Compound & Space group & Theory & Result \\
\hline
MgZnSe$_2$ & P$\bar{4}$m2, #115 & PET-MAD-S 1.6 (machine-learned potential) & cell volume (4 atoms) 97.87 Å³ \\
InGa$_3$BSb$_5$ & R3m, #160 & r2SCAN+SOC & cell volume (hexagonal axes) 836.8 Å³; number of atoms in the cell 30 \\
KSrFeCmO$_6$ & F$\bar{4}$3m, #216 & r2SCAN+U & cell volume (40 atoms) 529.2 Å³; volume per atom 13.23 Å³ \\
Li$_2$CaMgBr$_4$Cl$_2$ & P1, #1 & PET-MAD-S 1.6+D3(BJ) (machine-learned potential) & cell volume 240.9 Å³; number of formula units Z 1 \\
InCu$_2$SnBi & C2/m, #12 & DFT (r2SCAN) & cell volume (Z = 4) 437.9 Å³ \\
VIr$_2$Rh & P4/mmm, #123 & DFT (r2SCAN) & cell volume (4 atoms) 54.74 Å³ \\
ilmenite-type potassium metaantimonate & - & SevenNet-l3i5+D3(BJ) (machine-learned potential) & cell volume (hexagonal axes, 30 atoms) 466.7 Å³ \\
Sc2InN3 & P3m1 & SevenNet-l3i5+D3(BJ) (machine-learned potential) & cell volume 88.77 Å³; number of atoms in the cell 6 \\
SbAs$_3$ & R3m, #160 & DFT (LDA) & cell volume (hexagonal axes) 270.2 Å³; number of formula units Z 3 \\
scandium niobate (ScNbO$_4$) & C2/m, #12 & DFT-PBEsol & cell volume (24 atoms) 325.7 Å³; volume per atom 13.57 Å³ \\
Cd4SSeTe2 & P-42m & PET-OMAD-S+D3(BJ) (machine-learned potential) & cell volume 232.9 Å³; number of formula units Z 1; volume per atom 29.11 Å³ \\
In$_2$Ga$_3$P$_4$As & R3m, #160 & DFT-PBEsol & cell volume (hexagonal axes) 680.3 Å³; number of formula units Z 3; volume per atom 22.68 Å³ \\
Mg$_2$AlO$_2$(BO$_3$) & Pbam, #55 & r2SCAN+rVV10 & cell volume (Z = 4) 318.6 Å³ \\
RbPbRhF$_6$ & F$\bar{4}$3m, #216 & DFT (r2SCAN) & cell volume 529.4 Å³; number of formula units Z 4 \\
Ni2Pt2Al5Si3 & Fmm2 & DFT (r2SCAN) & cell volume 729.3 Å³; number of atoms in the cell 48 \\
K$_2$Mg$_2$PSb & P4mm, #99 & DFT (r2SCAN) & cell volume 170.2 Å³; number of formula units Z 1 \\